mBEEF predicts that tetragonal Hf$_2$Mn in #139 has a computed VBM–CBM gap of 0.00 eV.
r²SCAN gives orthorhombic Mg$_9$Ni$_4$In$_{11}$ in #65 a nearest-neighbour Ni–In distance of 2.66 Å, a nearest-neighbour Mg–Ni distance of 2.82 Å and a nearest-neighbour Mg–In distance of 2.94 Å.
r²SCAN predicts that monoclinic tantalum pentoxide (Ta$_2$O$_5$) in #8 has a Ta 5d orbital occupancy per atom of 2.3, a barycentre of the filled part of the Ta 5d band referenced to the valence band edge E$_v$ of -3.83 eV, an O 2p orbital occupancy per atom of 4.9 and a barycentre of the filled part of the O 2p band referenced to the valence band edge E$_v$ of -2.53 eV.
PBEsol on HSE06 bands + SOC gives ZrPtSn in F-43m (+3% uniaxial strain along [001]) an electron mobility (directional average, 300 K) of 89.31 cm²/(V s), an electron mobility μ$_e$ in the loading direction at T = 300 K of 96.11 cm²/(V s), a mean electron mobility transverse to the applied stress at 300 K of 85.90 cm²/(V s), a p-type carrier mobility at 300 K (orientational average) of 194.3 cm²/(V s), a hole mobility along the stress direction at 300 K of 166.6 cm²/(V s) and an average hole mobility perpendicular to the stress at 300 K of 208.2 cm²/(V s).
r²SCAN gives La8AuAl2 in C2/m an atomic volume of 31.7 Å3/atom.
r2SCAN+U gives V2O3F in Amm2 (remark: without LO-TO splitting) a maximum zone-center phonon frequency (no LO-TO splitting) of 730 cm-1.
r²SCAN gives monoclinic BaAgBr$_3$ in #12 a hole eff. mass (directional harmonic avg.) of 1.022 m₀ and a largest normal-mode wavenumber at the simulation cell's Brillouin-zone center of 155.6 cm-1.
r²SCAN gives a Ge dopant on a P site (6-fold site) in monoclinic Ca$_3$Al$_2$P$_4$ in #15 (substituted fraction x = 1/16) a ΔE$_{sub}$ of 2.56 eV.
HSE gives tetragonal Li$_2$YbTa$_2$O$_7$ in #139 a computed VBM–CBM gap of 0.64 eV.
r²SCAN predicts that orthorhombic Zr$_5$Ti$_5$Ge$_6$ in #38 has an average interband ε₂ between 800 and 2500 nm of 28.
PBEsol+SOC gives rhombohedral Sc$_2$Ru$_3$Ir in #166 (lattice fixed to that of Sc$_2$Fe$_3$Ir) a density of states N(E) averaged over approximately E$_F$ ± 0.2 eV of 0.740 states/eV per atom.
HSE predicts that a (11-20)-oriented hexagonal Ti$_4$AuInC$_2$ surface in #187 (thickness t = 4.6 Å) (remark: doubtful: it includes the strain energy of another functional's geometry) has a surface energy σ of 2.24 J/m².
r²SCAN predicts that IrPd4Zn5 in P4/mmm has a mean Bader basin volume V$_{Bader}$ of Ir of 18.1 Å³, a mean Bader basin volume V$_{Bader}$ of Pd of 16.5 Å³ and a mean Bader basin volume V$_{Bader}$ of Zn of 10.8 Å³.
r2SCAN+rVV10 predicts that orthorhombic Sr$_2$BiGaSe$_5$ in #36 has a conduction-band density-of-states effective mass of 0.28 m₀, a N$_c$ at 300 K of 3.7e+18 cm⁻³, a ΔE to next CB of 0.61 eV, an effective mass of holes of 0.75 m₀, a valence-band density-of-states effective mass of 1.2 m₀ and a N$_v$ at 300 K of 3.3e+19 cm⁻³.
r²SCAN gives rhombohedral Cr$_4$Se$_3$S$_3$ in #146 a one-dimensional rms displacement of Cr atoms at 0 K of 0.042 Å, a one-dimensional rms displacement of Se atoms at 0 K of 0.039 Å and a one-dimensional rms displacement of S atoms at 0 K of 0.048 Å.
r²SCAN predicts that SrCaPdGa in Amm2 has an electric field gradient (EFG) V$_{zz}$ at strontium nuclei of 3.10 ×10²¹ V/m², an EFG asymmetry parameter η at the Sr site of 0.91, a magnitude of C$_Q$(Sr) of 22.8 MHz, a highest zero-field quadrupole resonance frequency of the Sr nuclei of 3.54 MHz, an electric field gradient (EFG) V$_{zz}$ at calcium nuclei of 1.50 ×10²¹ V/m² and an EFG asymmetry parameter η at the Ca site of 0.83.